| formula | space group | functional | result |
|---|---|---|---|
| SrIr2Si2 | P4/nmm | MACE-MPA-0 (machine-learned potential) | unit cell volume (10 atoms) 180.6 Å³; volume per atom 18.06 Å³ |
| BaSrCuSi | Pmmn | r2SCAN | unit cell volume (8 atoms) 233.4 Å³ |
| Zn2CdPBr3 | Pm, No. 6 | optPBE-vdW | unit cell volume 201.0 Å³; number of atoms in the cell 7 |
| CsSrTlCl6 | P312 | MACE-MPA-0 (machine-learned potential) | unit cell volume (Z = 1) 371.0 Å³ |
| BN | F-43m | PBE | unit cell volume (Z = 4) 47.60 Å³; volume per atom 5.951 Å³ |
| Au2SnGeAs2 | P1 | PBEsol | unit cell volume 137.3 Å³; number of formula units Z 1 |
| In6P2As3Sb | Pmm2 | r2SCAN | unit cell volume (Z = 1) 343.0 Å³; volume per atom 28.59 Å³ |
| TaMnAg6Se8 | F-43m, No. 216 | r2SCAN | unit cell volume 1917 Å³; number of formula units Z 4; volume per atom 29.96 Å³ |
| NbHfB2 | Cmcm, No. 63 | r2SCAN | unit cell volume 200.2 Å³; number of formula units Z 4 |
| P6TeSe5 | P3m1 | PBE+D3(BJ) | unit cell volume 238.3 Å³; number of atoms in the cell 12 |
| bismuth oxytelluride (Bi2O2Te) | I4/mmm, No. 139 | LDA | unit cell volume (10 atoms) 194.5 Å³ |
| Ga2In3AlN6 | P1, No. 1 | PBE | unit cell volume (12 atoms) 162.3 Å³ |
| Pt2Sm5Te2 | Cmcm, No. 63 | r2SCAN | unit cell volume (Z = 4) 1002 Å³ |
| tetragonal tungstia | P4/ncc, No. 130 | PBE | unit cell volume (Z = 4) 227.3 Å³; volume per atom 14.21 Å³ |
| CoCu2I4 | I-42m, No. 121 | r2SCAN | unit cell volume 432.5 Å³; number of formula units Z 2 |
| strontium monoaluminate (SrAl2O4) | I-4, No. 82 | r2SCAN | unit cell volume (14 atoms) 204.4 Å³; volume per atom 14.60 Å³ |
| ScMnO3 | P21/c, No. 14 | r2SCAN+U | unit cell volume (20 atoms) 210.8 Å³ |
| AlLiRb2H6 | Fm-3m, No. 225 | LDA | unit cell volume 484.0 Å³; number of atoms in the cell 40 |
| TaYBr7F | P1, No. 1 | optB88-vdW | unit cell volume (Z = 1) 307.3 Å³; volume per atom 30.73 Å³ |
| CdZn3S4 | P3m1 | PET-MAD-S 1.6 (machine-learned potential) | unit cell volume 167.5 Å³; number of formula units Z 1 |
| TaTiGe4 | F222, No. 22 | MACE-MPA-0 (machine-learned potential) | unit cell volume 387.4 Å³; number of formula units Z 4 |
| MnBO3 | C2/c, No. 15 | r2SCAN+U | unit cell volume 182.6 Å³; number of atoms in the cell 20; volume per atom 9.130 Å³ |
| ZrSc4S | C2/c, No. 15 | BEEF-vdW | unit cell volume (Z = 4) 549.3 Å³ |
| lithium hexafluoroaurate (LiAuF6) | R-3, No. 148 | PBEsol | unit cell volume (hexagonal axes, 24 atoms) 297.1 Å³ |